Q: What does DFT (PBEsol) give for Y4AgZn [P4/mmm]?
A: The unit cell volume is 153.2 Å³ and the number of atoms in the cell is 6.

Q: What does r²SCAN+rVV10 give for MoCuGeP3 [No. 156]?
A: The unit cell volume (Z = 1) is 102.0 Å³.

Task: estimate the HSE06 hybrid DFT result for tin hafnium oxide (Sn3HfO8) [No. 21].
Answer: unit cell volume 328.6 Å³ and number of formula units Z 2

Task: estimate the r²SCAN+U result for Ba2NiTeO6 [No. 12].
Answer: unit cell volume 560.0 Å³ and number of formula units Z 4